Calculated properties

SevenNet-l3i5 (machine-learned potential) predicts that Heusler TiCo2Al (space group Fm-3m, no. 225) (+2% [110] uniaxial strain) has a lowest optical-branch frequency at the BZ center (negative for an imaginary mode) of 142.9 cm^-1. DFT (PBEsol) predicts that SrZn2AlGe (space group I4mm, no. 107) has a lowest optical-branch frequency at the BZ center (negative for an imaginary mode) of 70.24 cm^-1, an ab-plane electron-phonon resistivity at 300 K of 13.20 uOhm cm, an e-ph resistivity at 300 K (I ∥ c) of 31.74 uOhm cm, an electron-phonon coupling constant λ of 0.292 and an electron mean free path at 300 K of 13.23 nm.